First-principles data

r2SCAN+rVV10 predicts that tetragonal Ba₄As₂O (001) covered by rhombohedral Al₂O₃ (112̄3) has a work of separation per unit area of 1.73 J m-2, a shortest interatomic distance across the interface of 2.39 angstrom and a potential step due to the interface dipole of 0.351 eV.

r2SCAN+rVV10 predicts that cubic CuCl (110) covered by cubic AlP (110) has a work of separation per unit area of 1.33 J m-2, a shortest interatomic distance across the interface of 2.16 angstrom and a potential step due to the interface dipole of 0.480 eV.

r2SCAN+rVV10 predicts that tetragonal Ni₂B (101) covered by tetragonal YSi₂ (001) has a work of separation per unit area of 4.39 J m-2, a shortest interatomic distance across the interface of 2.10 angstrom and a work function difference (YSi₂ minus Ni₂B) of -0.45 eV.

r2SCAN+rVV10 predicts that rhombohedral MnTiO₃ (0001) covered by rock-salt KF (100) has a work of separation per unit area of 0.725 J m-2, a shortest interatomic distance across the interface of 2.11 angstrom and a potential step due to the interface dipole of -1.54 eV.